{"formula": "TaMo4", "sg": "C2/m", "xc": "MACE-MPA-0 (machine-learned potential)", "unit-cell volume [Å³]": 161.9, "number of atoms in the cell": 10, "volume per atom [Å³]": 16.19}
{"formula": "LaInSb2", "sg": "P4/nmm", "xc": "DFT (r2SCAN)", "unit-cell volume [Å³]": 240.1, "number of atoms in the cell": 8, "volume per atom [Å³]": 30.01}
{"formula": "ZrFe4Cu", "sg": "F-43m, cubic", "xc": "DFT (r2SCAN)", "unit-cell volume (24 atoms) [Å³]": 326.4, "volume per atom [Å³]": 13.60}
{"formula": "Ca2Pt3Si5", "sg": "Ibam, orthorhombic", "xc": "DFT (r2SCAN)", "unit-cell volume (40 atoms) [Å³]": 688.0}
{"formula": "CsRbSnClI5", "sg": "Imm2", "xc": "AM05", "unit-cell volume (Z = 2) [Å³]": 806.4}
{"formula": "rock-salt HfC", "sg": "Fm-3m, cubic", "xc": "DFT-PBEsol", "unit-cell volume (Z = 4) [Å³]": 97.77}
{"formula": "orthorhombic NiGe", "sg": "Pnma, orthorhombic", "xc": "DFT-PBEsol", "unit-cell volume [Å³]": 105.0, "number of formula units Z": 4, "volume per atom [Å³]": 13.12}
{"formula": "ScPb2TaO6", "sg": "P4/mcc, tetragonal", "xc": "DFT-PBEsol", "unit-cell volume [Å³]": 264.5, "number of atoms in the cell": 20}